DFT results

According to HSE06 + SOC, electrons in Ag2In2TeSe3 (C2) has a highest power factor over relaxation time (300 K) of 1.2 ×10¹⁰ W/(m K² s), a highest power factor over relaxation time (600 K) of 3.2 ×10¹⁰ W/(m K² s) and a highest power factor over relaxation time (900 K) of 5.8 ×10¹⁰ W/(m K² s).
According to r²SCAN + SOC, electrons as charge carriers in lithium platinate (C2/m, #12) has a highest power factor over relaxation time (300 K) of 8.8 ×10¹⁰ W/(m K² s), a highest power factor over relaxation time (600 K) of 24 ×10¹⁰ W/(m K² s) and a highest power factor over relaxation time (900 K) of 35 ×10¹⁰ W/(m K² s).
According to HSE06 + SOC, hole-type charge carriers in MgHg$_3$S$_4$ (P-43m, #215) has a highest power factor over relaxation time (300 K) of 18 ×10¹⁰ W/(m K² s), a highest power factor over relaxation time (600 K) of 49 ×10¹⁰ W/(m K² s) and a highest power factor over relaxation time (900 K) of 80 ×10¹⁰ W/(m K² s).
According to r²SCAN + SOC, electrons as charge carriers in lithium aluminum molybdate (P-1, #2) (remark: The electrons are so heavy that they may hop rather than move in bands, which the calculation assumes) has a highest power factor over relaxation time (300 K) of 5.3 ×10¹⁰ W/(m K² s), a highest power factor over relaxation time (600 K) of 6.3 ×10¹⁰ W/(m K² s) and a highest power factor over relaxation time (900 K) of 7.0 ×10¹⁰ W/(m K² s).
At the r²SCAN + SOC level, electrons as charge carriers in layered LiRhO$_2$ shows a highest power factor over relaxation time (300 K) of 28 ×10¹⁰ W/(m K² s), a highest power factor over relaxation time (600 K) of 66 ×10¹⁰ W/(m K² s) and a highest power factor over relaxation time (900 K) of 90 ×10¹⁰ W/(m K² s).
At the r²SCAN + SOC level, electrons as charge carriers in InAl$_2$N$_3$ (Cc, #9) shows a highest power factor over relaxation time (300 K) of 2.0 ×10¹⁰ W/(m K² s), a highest power factor over relaxation time (600 K) of 5.6 ×10¹⁰ W/(m K² s) and a highest power factor over relaxation time (900 K) of 10 ×10¹⁰ W/(m K² s).
At the r²SCAN + SOC level, hole-type charge carriers in CdZnSe$_2$ (Cm, #8) shows a highest power factor over relaxation time (300 K) of 6.7 ×10¹⁰ W/(m K² s), a highest power factor over relaxation time (600 K) of 23 ×10¹⁰ W/(m K² s) and a highest power factor over relaxation time (900 K) of 43 ×10¹⁰ W/(m K² s).
At the r²SCAN + SOC level, electrons as charge carriers in BaSr$_3$Ge$_2$ (Pmc2$_1$, #26) (remark: The undoped crystal's own electrons and holes change the coefficient by 10 μV/K or more up to 10¹⁸ per cm³ at 600 K and up to 10¹⁹ at 900 K, and the second set's often at heavier doping and lower temperature too. Those values hang on the gap, and on giving electrons and holes the same relaxation time. r2SCAN usually makes a gap too narrow. HSE06 gives these bands a gap of 0.54 eV) shows a highest power factor over relaxation time (300 K) of 4.1 ×10¹⁰ W/(m K² s), a highest power factor over relaxation time (600 K) of 12 ×10¹⁰ W/(m K² s) and a highest power factor over relaxation time (900 K) of 18 ×10¹⁰ W/(m K² s).
According to HSE06 + SOC, holes in BaLaAuSe2S (Cmcm) has a highest power factor over relaxation time (300 K) of 6.3 ×10¹⁰ W/(m K² s), a highest power factor over relaxation time (600 K) of 21 ×10¹⁰ W/(m K² s) and a highest power factor over relaxation time (900 K) of 36 ×10¹⁰ W/(m K² s).
At the HSE06 + SOC level, electrons as charge carriers in defect chalcopyrite cadmium gallium telluride (I-4, #82) shows a highest power factor over relaxation time (300 K) of 12 ×10¹⁰ W/(m K² s), a highest power factor over relaxation time (600 K) of 38 ×10¹⁰ W/(m K² s) and a highest power factor over relaxation time (900 K) of 66 ×10¹⁰ W/(m K² s).
At the HSE06 + SOC level, mobile electrons in RbLaS2 (R-3m) shows a highest power factor over relaxation time (300 K) of 12 ×10¹⁰ W/(m K² s), a highest power factor over relaxation time (600 K) of 33 ×10¹⁰ W/(m K² s) and a highest power factor over relaxation time (900 K) of 56 ×10¹⁰ W/(m K² s).
According to r²SCAN + SOC, electrons as charge carriers in tetragonal bismuth oxide iodide has a highest power factor over relaxation time (with a coefficient of at least 100 microvolt per K, 900 K) of 17 ×10¹⁰ W/(m K² s).
At the r²SCAN + SOC level, hole-type charge carriers in Nb$_2$Ir$_2$InSb (I-42d, #122) (remark: The undoped crystal's own electrons and holes change the coefficient by 10 μV/K or more up to 10¹⁸ per cm³ at 600 K and up to 10¹⁹ at 900 K, and the second set's often at heavier doping and lower temperature too. Those values, of which some even have their sign reversed, hang on the gap, and on giving electrons and holes the same relaxation time. HSE06 gives these bands a gap of 1.00 eV) shows a highest power factor over relaxation time (with a coefficient of at least 100 microvolt per K, 300 K) of 5.7 ×10¹⁰ W/(m K² s) and a highest power factor over relaxation time (with a coefficient of at least 100 microvolt per K, 600 K) of 25 ×10¹⁰ W/(m K² s).
At the HSE06 + SOC level, hole-type charge carriers in TiGeO$_3$ (I4/m, #87) shows a highest power factor over relaxation time (with a coefficient of at least 100 microvolt per K, 300 K) of 4.7 ×10¹⁰ W/(m K² s).
According to HSE06 + SOC, holes in AuGaO2 (R-3m) has a highest power factor over relaxation time (300 K) of 25 ×10¹⁰ W/(m K² s), a highest power factor over relaxation time (600 K) of 75 ×10¹⁰ W/(m K² s) and a highest power factor over relaxation time (900 K) of 120 ×10¹⁰ W/(m K² s).
According to r²SCAN + SOC, holes in BaHfV2O8 (P-3m1) has a highest power factor over relaxation time (300 K) of 8.2 ×10¹⁰ W/(m K² s), a highest power factor over relaxation time (600 K) of 24 ×10¹⁰ W/(m K² s) and a highest power factor over relaxation time (900 K) of 34 ×10¹⁰ W/(m K² s).
At the r²SCAN + SOC level, holes in Cu3SbS3 (P212121) (remark: The undoped crystal's own electrons and holes change the coefficient by 10 μV/K or more up to 10¹⁸ per cm³ at 900 K, and the second set's often at heavier doping and lower temperature too. Those values hang on the gap, and on giving electrons and holes the same relaxation time. r2SCAN usually makes a gap too narrow. HSE06 gives these bands a gap of 1.93 eV) shows a highest power factor over relaxation time (300 K) of 8.0 ×10¹⁰ W/(m K² s), a highest power factor over relaxation time (600 K) of 17 ×10¹⁰ W/(m K² s) and a highest power factor over relaxation time (900 K) of 20 ×10¹⁰ W/(m K² s).
At the r²SCAN + SOC level, hole-type charge carriers in Cd$_2$Sn$_2$As$_3$P (C2, #5) (remark: The undoped crystal's own electrons and holes change the coefficient by 10 μV/K or more up to 10¹⁸ per cm³ at 300 K, up to 10¹⁹ at 600 K and up to 10¹⁹ at 900 K, and the second set's often at heavier doping and lower temperature too. Those values, of which some even have their sign reversed, hang on the gap, and on giving electrons and holes the same relaxation time. r2SCAN usually makes a gap too narrow. HSE06 gives these bands a gap of 0.50 eV) shows a highest power factor over relaxation time (300 K) of 8.8 ×10¹⁰ W/(m K² s), a highest power factor over relaxation time (600 K) of 31 ×10¹⁰ W/(m K² s) and a highest power factor over relaxation time (900 K) of 56 ×10¹⁰ W/(m K² s).
At the r²SCAN + SOC level, holes in Ag2Te2O7 (Imma) (remark: The undoped crystal's own electrons and holes change the coefficient by 10 μV/K or more up to 10²¹ per cm³ at 300 K, up to 10²¹ at 600 K and up to 10²¹ at 900 K, and the second set's often at heavier doping and lower temperature too. Those values, of which some even have their sign reversed, hang on the overlap, and on giving electrons and holes the same relaxation time. r2SCAN can close a real gap. HSE06 gives these bands a gap of 0.65 eV; The holes are so heavy that they may hop rather than move in bands, which the calculation assumes) shows a highest power factor over relaxation time (300 K) of 2.8 ×10¹⁰ W/(m K² s).
At the HSE06 + SOC level, electrons as charge carriers in PtSnO$_4$ (I4$_1$md, #109) shows a highest power factor over relaxation time (300 K) of 9.7 ×10¹⁰ W/(m K² s), a highest power factor over relaxation time (600 K) of 27 ×10¹⁰ W/(m K² s) and a highest power factor over relaxation time (900 K) of 41 ×10¹⁰ W/(m K² s).
At the HSE06 + SOC level, electrons as charge carriers in HgZnTe$_2$ (I-42d, #122) shows a highest power factor over relaxation time (300 K) of 0.97 ×10¹⁰ W/(m K² s), a highest power factor over relaxation time (600 K) of 2.6 ×10¹⁰ W/(m K² s) and a highest power factor over relaxation time (900 K) of 5.1 ×10¹⁰ W/(m K² s).
At the HSE06 + SOC level, hole-type charge carriers in tungsten sulfoselenide (P-3m1, #164) shows a highest power factor over relaxation time (300 K) of 4.1 ×10¹⁰ W/(m K² s), a highest power factor over relaxation time (600 K) of 12 ×10¹⁰ W/(m K² s) and a highest power factor over relaxation time (900 K) of 23 ×10¹⁰ W/(m K² s).
At the r²SCAN + SOC level, hole-type charge carriers in Sr$_4$PdO$_6$ (R-3c, #167) shows a highest power factor over relaxation time (300 K) of 8.2 ×10¹⁰ W/(m K² s), a highest power factor over relaxation time (600 K) of 14 ×10¹⁰ W/(m K² s) and a highest power factor over relaxation time (900 K) of 17 ×10¹⁰ W/(m K² s).
According to HSE06 + SOC, electrons as charge carriers in YCu$_2$ScO$_4$ (P-3m1, #164) has a highest power factor over relaxation time (300 K) of 12 ×10¹⁰ W/(m K² s), a highest power factor over relaxation time (600 K) of 26 ×10¹⁰ W/(m K² s) and a highest power factor over relaxation time (900 K) of 37 ×10¹⁰ W/(m K² s).
At the r²SCAN + SOC level, electrons as charge carriers in MgB$_9$N (R-3m, #166) shows a highest power factor over relaxation time (300 K) of 8.7 ×10¹⁰ W/(m K² s), a highest power factor over relaxation time (600 K) of 30 ×10¹⁰ W/(m K² s) and a highest power factor over relaxation time (900 K) of 58 ×10¹⁰ W/(m K² s).
At the r²SCAN + SOC level, holes in MgPd2PtO6 (Cmmm) (remark: The undoped crystal's own electrons and holes change the coefficient by 10 μV/K or more up to 10²⁰ per cm³ at 300 K, up to 10²⁰ at 600 K and up to 10²¹ at 900 K, and the second set's often at heavier doping and lower temperature too. Those values hang on the gap, and on giving electrons and holes the same relaxation time. r2SCAN usually makes a gap too narrow. HSE06 gives these bands a gap of 0.32 eV) shows a highest power factor over relaxation time (300 K) of 27 ×10¹⁰ W/(m K² s), a highest power factor over relaxation time (600 K) of 39 ×10¹⁰ W/(m K² s) and a highest power factor over relaxation time (900 K) of 39 ×10¹⁰ W/(m K² s).
At the r²SCAN + SOC level, hole-type charge carriers in delafossite CuRhO$_2$ (R-3m, #166) (remark: The undoped crystal's own electrons and holes change the coefficient by 10 μV/K or more up to 10¹⁹ per cm³ at 900 K, and the second set's often at heavier doping and lower temperature too. Those values, of which some even have their sign reversed, hang on the gap, and on giving electrons and holes the same relaxation time. r2SCAN usually makes a gap too narrow. HSE06 gives these bands a gap of 2.26 eV) shows a highest power factor over relaxation time (300 K) of 26 ×10¹⁰ W/(m K² s), a highest power factor over relaxation time (600 K) of 51 ×10¹⁰ W/(m K² s) and a highest power factor over relaxation time (900 K) of 66 ×10¹⁰ W/(m K² s).
At the r²SCAN + SOC level, electrons as charge carriers in RbCaAs (P4/nmm, #129) shows a highest power factor over relaxation time (300 K) of 2.8 ×10¹⁰ W/(m K² s), a highest power factor over relaxation time (600 K) of 13 ×10¹⁰ W/(m K² s) and a highest power factor over relaxation time (900 K) of 28 ×10¹⁰ W/(m K² s).
According to HSE06 + SOC, hole-type charge carriers in CaAgAs (P-62m, #189) has a highest power factor over relaxation time (300 K) of 3.7 ×10¹⁰ W/(m K² s), a highest power factor over relaxation time (600 K) of 6.6 ×10¹⁰ W/(m K² s) and a highest power factor over relaxation time (900 K) of 10 ×10¹⁰ W/(m K² s).
According to HSE06 + SOC, electrons as charge carriers in bismuth(III) carbonate (I2$_1$3, #199) has a highest power factor over relaxation time (300 K) of 9.3 ×10¹⁰ W/(m K² s), a highest power factor over relaxation time (600 K) of 14 ×10¹⁰ W/(m K² s) and a highest power factor over relaxation time (900 K) of 17 ×10¹⁰ W/(m K² s).
At the HSE06 + SOC level, hole-type charge carriers in BaSr(O$_2$)$_2$ (C2/m, #12) shows a highest power factor over relaxation time (300 K) of 15 ×10¹⁰ W/(m K² s), a highest power factor over relaxation time (600 K) of 39 ×10¹⁰ W/(m K² s) and a highest power factor over relaxation time (900 K) of 58 ×10¹⁰ W/(m K² s).
According to r²SCAN + SOC, hole-type charge carriers in trigonal terbium trihydride (remark: The undoped crystal's own electrons and holes change the coefficient by 10 μV/K or more up to 10¹⁹ per cm³ at 300 K, up to 10¹⁹ at 600 K and up to 10²⁰ at 900 K, and the second set's often at heavier doping and lower temperature too. Those values hang on the gap, and on giving electrons and holes the same relaxation time. r2SCAN can close a real gap. In the DFT code and without spin-orbit coupling, HSE06 gives these bands a gap of 0.27 eV) has a highest power factor over relaxation time (300 K) of 2.3 ×10¹⁰ W/(m K² s), a highest power factor over relaxation time (600 K) of 6.3 ×10¹⁰ W/(m K² s) and a highest power factor over relaxation time (900 K) of 11 ×10¹⁰ W/(m K² s).